Calculated properties

monoclinic Li4Ba2SrCaBi4 (#12)
functional: HSE06
unit-cell volume: 726.0 Å³
number of atoms in the cell: 24

hexagonal SrAg2Ga3 (#191)
functional: MS0
unit-cell volume: 120.8 Å³
number of formula units Z: 1
volume per atom: 20.13 Å³

layered perovskite neodymium dititanate
functional: revPBE+D3
unit-cell volume (44 atoms): 546.0 Å³
volume per atom: 12.41 Å³

orthorhombic CaSn2O2(PO4)2 (#70)
functional: r²SCAN
unit-cell volume (120 atoms): 1456 Å³

tetragonal Au2NiIn (#139)
functional: PET-OMat-S (machine-learned potential)
unit-cell volume (Z = 2): 135.3 Å³
volume per atom: 16.91 Å³

Sc2ZrO5 (P-1)
functional: r²SCAN
unit-cell volume (Z = 4): 377.6 Å³

CoFe (Cmmm)
functional: SCAN
unit-cell volume: 44.79 Å³
number of atoms in the cell: 4

rhombohedral YAgOS (#160)
functional: SevenNet-0 (machine-learned potential)
unit-cell volume (hexagonal axes, Z = 3): 211.0 Å³

triclinic H2InBr5 (#1)
functional: rVV10
unit-cell volume (Z = 1): 221.0 Å³

HfZrO4 (HZO) (#4)
functional: PBE
unit-cell volume (12 atoms): 142.2 Å³

orthorhombic InGa2AlSb4 (#46)
functional: PET-MAD-S 1.6 (machine-learned potential)
unit-cell volume: 977.8 Å³
number of formula units Z: 4

Sn2Mg3As2O2 (I4/mmm)
functional: PBEsol
unit-cell volume: 316.4 Å³
number of atoms in the cell: 18
volume per atom: 17.58 Å³

rhombohedral ScTi6B4N5 (#160)
functional: PBEsol
unit-cell volume (hexagonal axes): 438.7 Å³
number of atoms in the cell: 48
volume per atom: 9.140 Å³

CuAgIn2S2Se2 (P1)
functional: MACE-MPA-0 (machine-learned potential)
unit-cell volume: 202.4 Å³
number of atoms in the cell: 8

orthorhombic CuMnTeO4F2 (#33)
functional: r²SCAN+U
unit-cell volume: 431.6 Å³
number of atoms in the cell: 36
volume per atom: 11.99 Å³

tetragonal SnTe4 (#88)
functional: r²SCAN+rVV10
unit-cell volume (Z = 16): 2775 Å³
volume per atom: 34.69 Å³